Simulation summary

r²SCAN+rVV10 shifted to the HSE06 gap gives CsSnPS4 [Pnma] a refractive index n (λ → ∞) of 2.40, an electronic dielectric constant of 5.78, a refractive index at 589 nm of 2.59, a birefringence Δn at long wavelengths of 0.092, a birefringence at 589 nm of 0.209 and a direct-transition absorption onset at α = 1 × 10⁴ cm⁻¹ of 2.61 eV.
r²SCAN shifted to the HSE06 gap gives Rb$_{6}$Pd$_{2}$O$_{5}$ [#8] a refractive index n (λ → ∞) of 2.46, an electronic dielectric constant of 6.05, a birefringence Δn at long wavelengths of 1.500, a birefringence at 589 nm of 1.225, a direct-transition absorption onset at α = 1 × 10⁴ cm⁻¹ of 1.66 eV and a calculated onset energy in excess of the band gap E$_{g}$ of 0.00 eV.
r²SCAN shifted to the HSE06 gap gives Bi$_{14}$O$_{20}$(SeO$_{4}$) [#1] a refractive index n (λ → ∞) of 2.25, an electronic dielectric constant of 5.04, a refractive index at 589 nm of 2.33, a birefringence Δn at long wavelengths of 0.010, a birefringence at 589 nm of 0.010 and an Abbe number of 19.
r²SCAN+U shifted to the HSE06 gap gives CoGeAsO$_{6}$ [#15] a refractive index n (λ → ∞) of 2.25, an electronic dielectric constant of 5.05, a refractive index at 589 nm of 2.56, a birefringence Δn at long wavelengths of 0.085, a birefringence at 589 nm of 0.258 and a direct-transition absorption onset at α = 1 × 10⁴ cm⁻¹ of 2.34 eV.
r²SCAN+rVV10 shifted to the HSE06 gap gives Er$_{2}$OBr$_{3}$ [#12] a refractive index n (λ → ∞) of 2.30, an electronic dielectric constant of 5.29, a birefringence Δn at long wavelengths of 0.178, a birefringence at 589 nm of 0.531 and a direct-transition absorption onset at α = 1 × 10⁴ cm⁻¹ of 1.68 eV.
r²SCAN shifted to the HSE06 gap predicts that TlFe$_{2}$S$_{2}$ [#63] has a refractive index n (λ → ∞) of 3.35, an electronic dielectric constant of 11.2, a refractive index at 589 nm of 3.75, a birefringence Δn at long wavelengths of 0.840, a birefringence at 589 nm of 0.975 and a direct-transition absorption onset at α = 1 × 10⁴ cm⁻¹ of 1.30 eV.
r²SCAN+U shifted to the HSE06 gap gives CsSn$_{2}$MoF$_{8}$ [#2] a refractive index n (λ → ∞) of 1.73, an electronic dielectric constant of 3.00, a refractive index at 589 nm of 1.80, a birefringence Δn at long wavelengths of 0.214, a birefringence at 589 nm of 0.307 and an Abbe number of 13.
r²SCAN+rVV10 shifted to the HSE06 gap predicts that (CH$_{3}$NH$_{3}$)$_{2}$NaRuCl$_{6}$ [#12] has a refractive index n (λ → ∞) of 1.75, an electronic dielectric constant of 3.06, a refractive index at 589 nm of 1.81, a birefringence Δn at long wavelengths of 0.040, a birefringence at 589 nm of 0.057 and a direct-transition absorption onset at α = 1 × 10⁴ cm⁻¹ of 2.24 eV.
r²SCAN+rVV10 shifted to the HSE06 gap predicts that Rb$_{2}$Sc$_{2}$NpSe$_{6}$ [#12] has a refractive index n (λ → ∞) of 2.34, an electronic dielectric constant of 5.46, a refractive index at 589 nm of 2.53, a birefringence Δn at long wavelengths of 0.233, a birefringence at 589 nm of 0.357 and a direct-transition absorption onset at α = 1 × 10⁴ cm⁻¹ of 2.59 eV.
r²SCAN+rVV10 shifted to the HSE06 gap predicts that C$_{16}$H$_{28}$N$_{2}$NiO$_{10}$S$_{4}$ [#2] has a refractive index n (λ → ∞) of 1.81, an electronic dielectric constant of 3.27, a refractive index at 589 nm of 1.96, a birefringence Δn at long wavelengths of 0.420, a birefringence at 589 nm of 0.701 and a direct-transition absorption onset at α = 1 × 10⁴ cm⁻¹ of 2.38 eV.
r²SCAN shifted to the HSE06 gap gives GaTaO4 [C2/m] a refractive index n (λ → ∞) of 1.94, an electronic dielectric constant of 3.76, a refractive index at 589 nm of 1.97, a birefringence Δn at long wavelengths of 0.059, a birefringence at 589 nm of 0.063 and an Abbe number of 41.
r²SCAN+rVV10 shifted to the HSE06 gap gives ZnIn2TeSe3 [P1] a refractive index n (λ → ∞) of 2.71, an electronic dielectric constant of 7.33, a refractive index at 589 nm of 3.08, a birefringence Δn at long wavelengths of 0.077, a birefringence at 589 nm of 0.065 and a direct-transition absorption onset at α = 1 × 10⁴ cm⁻¹ of 1.80 eV.
r²SCAN shifted to the HSE06 gap gives Sr(AsF$_{6}$)F [#2] a refractive index n (λ → ∞) of 1.44, an electronic dielectric constant of 2.06, a refractive index at 589 nm of 1.44, a birefringence Δn at long wavelengths of 0.016, a birefringence at 589 nm of 0.016 and an Abbe number of 100.
r²SCAN shifted to the HSE06 gap with spin–orbit coupling predicts that RbPo [Pbam] has a refractive index n (λ → ∞) of 3.00, an electronic dielectric constant of 8.98, a birefringence Δn at long wavelengths of 1.405, a birefringence at 589 nm of 0.284 and a direct-transition absorption onset at α = 1 × 10⁴ cm⁻¹ of 1.08 eV.
r²SCAN+rVV10 shifted to the HSE06 gap predicts that CsDyZnS3 [Cmcm] has a refractive index n (λ → ∞) of 2.17, an electronic dielectric constant of 4.70, a refractive index at 589 nm of 2.25, a birefringence Δn at long wavelengths of 0.098, a birefringence at 589 nm of 0.117 and an Abbe number of 18.
r²SCAN shifted to the HSE06 gap gives La$_{3}$ScO$_{6}$ [#148] a refractive index n (λ → ∞) of 1.96, an electronic dielectric constant of 3.84, a refractive index at 589 nm of 2.00, a birefringence Δn at long wavelengths of 0.019, a birefringence at 589 nm of 0.020 and an Abbe number of 39.
r²SCAN+U shifted to the HSE06 gap predicts that CaZn$_{2}$MnF$_{8}$ [#82] has a refractive index n (λ → ∞) of 1.51, an electronic dielectric constant of 2.28, a refractive index at 589 nm of 1.52, a birefringence Δn at long wavelengths of 0.009, a birefringence at 589 nm of 0.009 and an Abbe number of 81.
r²SCAN shifted to the HSE06 gap gives Ba2NpO4 [I4/mmm] a refractive index n (λ → ∞) of 1.99, an electronic dielectric constant of 3.96, a refractive index at 589 nm of 2.05, a birefringence Δn at long wavelengths of 0.040, a birefringence at 589 nm of 0.031 and a direct-transition absorption onset at α = 1 × 10⁴ cm⁻¹ of 3.15 eV.
r²SCAN+rVV10 shifted to the HSE06 gap predicts that RaFe$_{2}$Se$_{4}$ [#87] has a refractive index n (λ → ∞) of 2.83, an electronic dielectric constant of 8.04, a refractive index at 589 nm of 3.58, a birefringence Δn at long wavelengths of 0.218, a birefringence at 589 nm of 0.371 and a direct-transition absorption onset at α = 1 × 10⁴ cm⁻¹ of 2.22 eV.
r²SCAN shifted to the HSE06 gap gives BaAlOsO6 [P312] a refractive index n (λ → ∞) of 2.21, an electronic dielectric constant of 4.89, a refractive index at 589 nm of 2.49, a birefringence Δn at long wavelengths of 0.069, a birefringence at 589 nm of 0.189 and a direct-transition absorption onset at α = 1 × 10⁴ cm⁻¹ of 1.91 eV.
r²SCAN shifted to the HSE06 gap predicts that PbCd(BO3)2 [R-3] has a refractive index n (λ → ∞) of 1.96, an electronic dielectric constant of 3.83, a refractive index at 589 nm of 2.02, a birefringence Δn at long wavelengths of 0.138, a birefringence at 589 nm of 0.165 and an Abbe number of 20.
r²SCAN+rVV10 shifted to the HSE06 gap predicts that C$_{6}$H$_{10}$CuN$_{8}$O$_{6}$ [#2] has a refractive index n (λ → ∞) of 1.67, an electronic dielectric constant of 2.80, a refractive index at 589 nm of 1.69, a birefringence Δn at long wavelengths of 0.308, a birefringence at 589 nm of 0.323 and an Abbe number of 48.
r²SCAN+rVV10 shifted to the HSE06 gap predicts that PbGe$_{2}$Br$_{6}$ [#12] has a refractive index n (λ → ∞) of 2.33, an electronic dielectric constant of 5.44, a refractive index at 589 nm of 2.47, a birefringence Δn at long wavelengths of 0.085, a birefringence at 589 nm of 0.102 and an Abbe number of 13.
r²SCAN+U shifted to the HSE06 gap predicts that monazite-type lanthanum chromate(V) has a refractive index n (λ → ∞) of 2.12, an electronic dielectric constant of 4.51, a refractive index at 589 nm of 2.26, a birefringence Δn at long wavelengths of 0.143, a birefringence at 589 nm of 0.178 and a direct-transition absorption onset at α = 1 × 10⁴ cm⁻¹ of 2.40 eV.